With DFT (r2SCAN), we obtain for ThOs2Si2 in I4/mmm a CIE L* of 69, a CIE 1976 a* coordinate of -3, a color parameter b* of -1 and a CIE 1976 a,b chroma of 3.
With DFT (r2SCAN), we obtain for Pd₃Bi₂P in Cmcm a P 3p orbital occupancy per atom of 3.4 and an occupied P 3p band center relative to the Fermi level of -4.47 eV.
Calculations on Sr2NpHfO6 in C2/m with DFT (r2SCAN) yield a calculated VBM–CBM gap of 1.78 eV.
With r²SCAN+U, we obtain for CaTiW(PO₄)₃ in Cc a bulk modulus of 136 GPa.